Simulation summary

Li2CdTiO4 (P2/c)
functional: HSEsol
unit cell volume (Z = 2): 155.8 Å³
volume per atom: 9.740 Å³

RbZrS2 (P63/mmc)
functional: r²SCAN
unit cell volume: 189.8 Å³
number of formula units Z: 2

B20 manganese monosilicide (P213)
functional: LAK
unit cell volume (Z = 4): 97.92 Å³

Zr3PtNiAgAl3 (P-62m)
functional: r²SCAN
unit cell volume: 314.4 Å³
number of formula units Z: 2

Ba3SrMg2Si4O14 (Cm)
functional: HSE
unit cell volume: 714.6 Å³
number of formula units Z: 2
volume per atom: 14.89 Å³

In3Ga3Sb2As2P2 (Cm)
functional: PET-MAD-S 1.6 (machine-learned potential)
unit cell volume (24 atoms): 636.2 Å³

LaYSeTe (R3m)
functional: LDA
unit cell volume (hexagonal axes, 12 atoms): 323.9 Å³

GeSb2 (Pnma)
functional: r²SCAN
unit cell volume (Z = 4): 361.7 Å³

PbZnMnF6 (P-31c)
functional: r2SCAN+U
unit cell volume (18 atoms): 269.3 Å³

ZnSiSb2 (R3m)
functional: r2SCAN+D4
unit cell volume (hexagonal axes, Z = 3): 328.7 Å³

V6GeAs (Pm-3)
functional: r²SCAN
unit cell volume (8 atoms): 105.6 Å³

PdTe2 (palladium ditelluride) (Pa-3)
functional: PW91
unit cell volume: 303.2 Å³
number of atoms in the cell: 12
volume per atom: 25.26 Å³